DFT results

* Th₃Tl₅(111) slab (space group Cmcm), top layer Tl, then Tl and Th: r²SCAN tensile surface stress averaged over directions 1.3 N/m
* lead sulfide (100)/lead telluride (100) heterointerface: r2SCAN+rVV10 with HSE06 band edges valence offset (film less substrate) 0.245 eV, conduction offset (film less substrate) 0.303 eV [experiment: the interface of PbS with PbTe: valence band offset 0.32 eV (PbS's edge is the higher, film, superlattice, derived from fitted carrier densities, magnetic-field-dependent Hall effect)]
* Mg₆ZnVO₈ (space group P4/mmm): r2SCAN+U hole mass (in the ab plane) 3.8 m_e
* Au₅Sn (space group R32), Nb replacing Au (Nb_Au) (next to 10 Au and 2 Sn), substitution level 1/20: r²SCAN lattice constant a 5.160 Å, lattice constant c 14.40 Å, mean distance from the doped site to its 12 nearest neighbours 2.933 Å, change in volume per atom 0.150 %
* PbFeO(BO₃) (space group Pnma): r2SCAN+U net moment 0.00 μB per atom
* ScCrMn (space group Amm2): r²SCAN states at the Fermi level per eV per atom of its element (Sc 3d) 0.81, states at the Fermi level per eV per atom of its element (Cr 3d) 0.47, states at the Fermi level per eV per atom of its element (Mn 3d) 0.46
* NdMg₂Ni₉ (space group R-3m): r²SCAN shear modulus 68.7 GPa, Young's modulus 178 GPa, Poisson ratio 0.29, density 7.52 g/cm³, hydrostatic bulk modulus 144 GPa, universal anisotropy index 0.20
* V₂Te₃ bilayer: r2SCAN+rVV10 normal stiffness 48.2 GPa/nm, shear stiffness 13.1 GPa/nm, gap between the layers' outermost nuclei 2.76 Å